First-principles data

Calculations on FeNi9Ga2 (space group P-3m1) with r2SCAN meta-GGA yield a cell volume V (12 atoms) of 132.1 Å³.